Simulation summary

N12 gives HfPdZn2 (P4/mmm) a conventional cell volume of 64.50 Å³, a number of formula units Z of 1 and a volume per atom of 16.13 Å³.
GGA-PBEsol predicts that LaBiAl$_2$O$_6$ (P4/nbm, #125) has a conventional cell volume (20 atoms) of 214.6 Å³.